We ran r2SCAN+U on the iron oxide Fe7O8 (#2) and found that its shear modulus is 69.1 GPa, its Young's modulus is 181 GPa, its Poisson ratio is 0.31, its density is 5.44 g/cm³, its hydrostatic bulk modulus is 155 GPa and its universal anisotropy index is 0.07. When the lead gallium aluminum sulfide PbGaAlS4 (#125) is calculated with PBEsol, the lowest optical phonon at the zone centre (negative if imaginary) is 27.75 cm⁻¹, the mean electronic relative permittivity is 7.433, the long-wavelength refractive index (mean over directions) is 2.726 and the birefringence (extraordinary less ordinary index) is -0.109. When intermetallic TaNbW2Co8 (#156) (uniaxial strain ∥ [1-100]: -4.5%) is calculated with HISS+SOC, the density of states within about 0.4 eV of the Fermi level is 0.600 states/eV per atom. We ran r2SCAN with HSE06 band edges on Cr_Sb in kyawthuite (bismuth antimonate) and found that its transition level above valence band (-1/-2) is 2.38 eV and its transition level below conduction band (-1/-2) is 1.91 eV. When the (10-11) surface plane of intermetallic Ru2Pt3 (#166) (outermost layer a half-occupied layer of Pt, subsurface Ru, Pt and Pt) is calculated with r2SCAN, the tensile surface stress averaged over directions is 3.4 N/m. We ran r2SCAN+rVV10 on intermetallic Ba2PtBi6 (#164) and found that its states at the Fermi level is 0.69 per eV per atom. When intermetallic CdGa3 (#65) (uniaxial strain ∥ [010]: -1%) is calculated with SevenNet-0 (machine-learned potential), the volume is 20 Å³/atom. When gamma-tellurium dioxide (#19) is calculated with r2SCAN, the compliances at 0 K (S11) is 17.7 1/TPa, the compliances at 0 K (S22) is 24.6 1/TPa, the compliances at 0 K (S33) is 26.7 1/TPa, the compliances at 0 K (S12) is -0.87 1/TPa, the compliances at 0 K (S13) is -2.35 1/TPa and the compliances at 0 K (S23) is -12.2 1/TPa. We ran r2SCAN on Mg3Rh4Sn (P4/mmm) and found that its energy of formation is -0.6 eV/atom. When the cesium lithium mercury fluoride CsLiHgF6 (#149) is calculated with PBEsol, the lowest optical phonon at the zone centre (negative if imaginary) is -116.4 cm⁻¹. When intermetallic Ir7Ru (#187) is calculated with PET-OMAD-S (machine-learned potential), the shear modulus (Hill average) is 183.7 GPa, the Young's modulus (Hill average) is 470.9 GPa, the highest zone-centre vibration of the computed cell is 217.1 cm⁻¹, the energy of mixing from Ru and Ir in the P63/mmc structure is -22.74 meV/atom, the Poisson's ratio (Hill average) is 0.282 and the longitudinal speed of sound in a polycrystal is 5.300 km/s. When the indium manganese gallium fluoride InMnGaF6 (#149) ((0001) in-plane biaxial strain of +3%, no out-of-plane cell relaxation) is calculated with r2SCAN (remark: without LO-TO splitting), the top optical phonon is 494 cm-1. We ran r2SCAN+U on the aluminum vanadium molybdenum oxide AlVMoO6 (#102) and found that its elastic constant (C11) is 355 GPa, its elastic constant (C12) is 214 GPa, its elastic constant (C13) is 176 GPa, its elastic constant (C33) is 416 GPa, its elastic constant (C44) is 148 GPa and its elastic constant (C66) is 233 GPa. We ran r2SCAN on the (0 1 3) surface plane of La5N4F (#71) (outermost layer a half-occupied layer of F, subsurface La) and found that its surface energy is 1.1 J/m2. When AgCNS (#15) (biaxial ε∥ = -1.5%, (100) plane) is calculated with r2SCAN, the longest distance from Ag to its first shell of neighbours is 2.128 Å and the strain normal to the (100) plane is 2.494 %. We ran r2SCAN on intermetallic RhPtZn6 (#69) and found that its interband ε2 (3 eV) is 11 and its interband ε2 (5 eV) is 8.5.